RbGaSn2F8 [P-1] by r²SCAN+rVV10 => theoretical lowest direct energy gap with spin–orbit effects 3.67 eV
Ba3ScBi3 [P21/c] by r²SCAN+rVV10 => theoretical lowest direct energy gap with spin–orbit effects 1.01 eV